Calculated properties

Compound	Space group	Case	Method	Result
LaYMg$_4$	F$\bar{4}$3m, #216	-	r2SCAN meta-GGA	electrons per atom (filled shells, La 5d) 2.9; band centre from the Fermi level (filled shells, La 5d) -1.30 eV; electrons per atom (filled shells, La 4f) 0.1; band centre from the Fermi level (filled shells, La 4f) -0.61 eV; electrons per atom (filled shells, Y 4d) 2.3; band centre from the Fermi level (filled shells, Y 4d) -1.07 eV
Au$_3$Cu$_5$	Cmmm, #65	at 6 GPa	WC	density of states within about 0.2 eV of the Fermi level 0.287 states/eV per atom
K$_5$NaO$_3$	C2/m, #12	-	r2SCAN with spin–orbit coupling	valence spin splitting 0.00 meV; valence spin splitting coefficient α 0.00 eV Å; conduction spin splitting 0.00 meV; conduction spin splitting coefficient α 0.00 eV Å
CaCu$_6$Ge$_2$	P4/mmm, #123	-	r2SCAN with the coupling to phonons	Sommerfeld coefficient γ in r2SCAN 7.44 mJ/(mol K²)